DFT results

According to r²SCAN+rVV10, NH$_4$AgMoS$_4$ (I-4, tetragonal) has a ΔE(VB1–VB2) of 0.04 eV.
At the r2SCAN meta-GGA level, Cu2O (I41/amd) shows a ΔE(VB1–VB2) of 0.00 eV.
At the r²SCAN+rVV10 level, C$_{15}$H$_{15}$NO$_3$ (P2$_1$, monoclinic) shows a ΔE(VB1–VB2) of 0.00 eV.
According to r²SCAN+rVV10, Cs$_4$AuIBr$_2$ (P2/m, monoclinic) has a ΔE(VB1–VB2) of 0.72 eV.
At the r2SCAN meta-GGA level, Lu$_2$ZrO$_5$ (Cmcm, orthorhombic) shows a ΔE(VB1–VB2) of 0.20 eV.
According to r²SCAN+rVV10, Sr$_3$Te$_2$S (I4/mmm, tetragonal) has a ΔE(VB1–VB2) of 0.00 eV.
At the r²SCAN+rVV10 level, PaBr$_4$F (I4/m, tetragonal) shows a ΔE(VB1–VB2) of 0.25 eV.
According to r²SCAN+rVV10, Tl$_3$Er$_3$ZrSe$_8$ (R-3m, rhombohedral) has a ΔE(VB1–VB2) of 0.72 eV.
At the r²SCAN+rVV10 level, Cs$_4$Pm$_3$HoS$_8$ (R-3m, rhombohedral) shows a ΔE(VB1–VB2) of 0.00 eV.
According to r2SCAN meta-GGA, Mg$_3$CdO$_4$ (Pmn2$_1$, orthorhombic) has a ΔE(VB1–VB2) of 0.00 eV.
According to r²SCAN+rVV10, CsK$_2$Bi$_2$Br$_9$ (P321, trigonal) has a ΔE(VB1–VB2) of 0.59 eV.
At the r²SCAN+rVV10 level, Cs2PaTeI5 (I4mm) shows a ΔE(VB1–VB2) of 0.00 eV.